Calculated properties

compound	space group	theory	result
Ir2Si	Pnma, No. 62	r2SCAN	Ir phonon band center 137 cm^-1; Si phonon band center 322 cm^-1
2H-molybdenum disulfide	P63/mmc, No. 194	r²SCAN+rVV10	Mo phonon band center 245 cm^-1; S phonon band center 321 cm^-1
K3Nb3O6(BO3)2	P31m, No. 157	r2SCAN	K phonon band center 124 cm^-1; Nb phonon band center 255 cm^-1; B phonon band center 897 cm^-1; O phonon band center 438 cm^-1
Ta3Sb(PO4)6	R3, No. 146	r2SCAN	Ta phonon band center 186 cm^-1; Sb phonon band center 134 cm^-1; P phonon band center 648 cm^-1; O phonon band center 506 cm^-1
ordered Mg0.2Cd0.8Te	R3m, No. 160	r²SCAN+rVV10	Mg phonon band center 226 cm^-1; Cd phonon band center 95 cm^-1; Te phonon band center 103 cm^-1
Sr4HfZr3O12	P-1, No. 2	r2SCAN	Sr phonon band center 129 cm^-1; Hf phonon band center 164 cm^-1; Zr phonon band center 234 cm^-1; O phonon band center 385 cm^-1
CaI2	P-3m1	r²SCAN+rVV10	Ca phonon band center 165 cm^-1; I phonon band center 72 cm^-1
hexagonal dysprosium hydroxide	P63/m, No. 176	r2SCAN	Dy phonon band center 134 cm^-1; O phonon band center 401 cm^-1; H phonon band center 1614 cm^-1
potassium tetrabromoindate	Pnna, No. 52	r²SCAN+rVV10	K phonon band center 101 cm^-1; In phonon band center 133 cm^-1; Br phonon band center 94 cm^-1
orthorhombic CaMoO3	-	r²SCAN+U	Ca phonon band center 205 cm^-1; Mo phonon band center 248 cm^-1; O phonon band center 414 cm^-1
BaMgGe	P4/nmm, No. 129	r2SCAN	Ba phonon band center 77 cm^-1; Mg phonon band center 212 cm^-1; Ge phonon band center 124 cm^-1
Li2Sr6Cr2ON8	P-1, No. 2	r2SCAN	Li phonon band center 445 cm^-1; Sr phonon band center 136 cm^-1; Cr phonon band center 421 cm^-1; O phonon band center 306 cm^-1; N phonon band center 464 cm^-1